orthorhombic Ca3Al2Ge2 in Immm, No. 71 by r²SCAN → L* value 73, color coordinate a* 0.00, CIELAB yellow-blue coordinate b* 0.00, colour coordinate C* (CIELAB) 0.00
LaScIr2Al in I-4m2 by r²SCAN → L* value 75, color coordinate a* -1, CIELAB yellow-blue coordinate b* -3, colour coordinate C* (CIELAB) 3
orthorhombic SrIr5Zn7 in Imm2, No. 44 by r²SCAN → L* value 80, color coordinate a* -1, CIELAB yellow-blue coordinate b* 4, colour coordinate C* (CIELAB) 4
La2Co2Cl in P-6m2 by r²SCAN → L* value 74, color coordinate a* -3, CIELAB yellow-blue coordinate b* 4, colour coordinate C* (CIELAB) 5
tetragonal Au2Zn2Bi in I4/mmm, No. 139 by r²SCAN → L* value 87, color coordinate a* 1, CIELAB yellow-blue coordinate b* 0.00, colour coordinate C* (CIELAB) 1
tetragonal Ta2Ru5B2P in P4/mbm, No. 127 by r²SCAN → L* value 77, color coordinate a* 0.00, CIELAB yellow-blue coordinate b* 0.00, colour coordinate C* (CIELAB) 0.00
Ta2WRh in P4/mmm by r²SCAN → L* value 83, color coordinate a* 0.00, CIELAB yellow-blue coordinate b* 5, colour coordinate C* (CIELAB) 5
hexagonal GST225 by r2SCAN+rVV10 → L* value 87, color coordinate a* 0.00, CIELAB yellow-blue coordinate b* -2, colour coordinate C* (CIELAB) 2
orthorhombic ZrNbMo14 in Cmmm, No. 65 by r²SCAN → L* value 82, color coordinate a* 0.00, CIELAB yellow-blue coordinate b* 1, colour coordinate C* (CIELAB) 1
tetragonal Mg3Ag4In in P4/mmm, No. 123 by r²SCAN → L* value 87, color coordinate a* -3, CIELAB yellow-blue coordinate b* -5, colour coordinate C* (CIELAB) 6
tetragonal Rh2GaSn in P4/mmm, No. 123 by r²SCAN → L* value 77, color coordinate a* -2, CIELAB yellow-blue coordinate b* 2, colour coordinate C* (CIELAB) 3
tetragonal Mg2Pd8As in P4/mmm, No. 123 by r²SCAN → L* value 82, color coordinate a* 1, CIELAB yellow-blue coordinate b* 3, colour coordinate C* (CIELAB) 3